| Formula | Method | Remark | Result |
|---|---|---|---|
| amorphous Ge₂₈Si₈Te₆₄ | r2SCAN with HSE06's shift | a learned potential made the glass; this method failed a lab check: Tauc gap, between like materials | theoretical Tauc gap 0.607 eV |
| amorphous 69TiO₂–13HfO₂–13SiO₂–5SrO (mol%) | r2SCAN with HSE06's shift | a learned potential made the glass | theoretical Tauc gap 4.20 eV; refractive index at 633 nm 2.195 |
| amorphous 67.8HfO₂–23ZrO₂–9.3La₂O₃ (mol%) | r2SCAN with HSE06's shift | a learned potential made the glass | theoretical Tauc gap 5.30 eV; refractive index at 633 nm 2.106 |
| amorphous 49.3Al₂O₃–50.7SiO₂ (mol%) | r2SCAN with HSE06's shift | a learned potential made the glass | theoretical Tauc gap 5.930 eV; refractive index at 633 nm 1.620 |